Simulation summary

| compound | space group | case | functional | result |
|---|---|---|---|---|
| YSrSi4N7 | No. 186 | n-type conduction | HSE06 + spin-orbit coupling | (S²σ/τ)_max at room temperature 6.2 ×10¹⁰ W/(m K² s); (S²σ/τ)_max at T = 600 K 20 ×10¹⁰ W/(m K² s); (S²σ/τ)_max at T = 900 K 39 ×10¹⁰ W/(m K² s) |
| (101)-oriented ordered GeTe0.2Se0.8 surface | No. 12 | terminated by Ge5TeSe4 over Ge5TeSe4 | r2SCAN meta-GGA | Δz of surface Se (positive away from the slab center) -0.01 angstrom; Δz of surface Te (positive away from the slab center) 0.26 angstrom |
| Pt2RhNi | No. 123 | - | r2SCAN meta-GGA | imaginary part of the interband dielectric function at 3 eV 12; imaginary part of the interband dielectric function at 5 eV 4.8 |
| PdLaAs | No. 194 | - | r2SCAN meta-GGA | formation energy from the elements -1.40 eV per atom |
| rutile molybdenum dioxide | No. 136 | biaxially strained by +0.75% in the (110) plane | r2SCAN meta-GGA | ε_⊥ (normal to the (110) plane) -0.366 % |
| Ga3In4ZnSr2 | No. 115 | - | r2SCAN meta-GGA | imaginary part of the interband dielectric function at 3 eV 19; imaginary part of the interband dielectric function at 5 eV 4.2 |
| AuK2Br2Cl2 | No. 69 | - | r2SCAN+rVV10 | electron m* (∥ b) 0.81 m₀; electron mass parallel to the c-axis 0.93 m₀ |
| AlScB4 | No. 47 | - | DFT (PBEsol) | v_L (polycrystal) 10.72 km s⁻¹; polycrystalline shear wave velocity 6.567 km s⁻¹; Debye temperature (elastic) 1035 K |